Simulation summary

* Cr4OF11 (P1): r2SCAN+U switching energy barrier ΔE (upper limit) 57.0 meV atom⁻¹
* SrTiGe2O7 (C2): r2SCAN meta-GGA switching energy barrier ΔE (upper limit) 352 meV atom⁻¹, intrinsic coercive field Ec (upper bound) 102 MV/cm, total-energy difference E(nonpolar reference) − E(polar) 352 meV atom⁻¹